Calculated properties

crystal & space group & theory & Reuss bulk modulus at 300 K from a machine-learning interatomic potential [GPa] \\
\hline
Mn$_2$FeNbO$_6$ & R3 & a learned potential, Reuss's bound at 300 K, on a structure that the potential relaxed and DFT didn't & 163.5 \\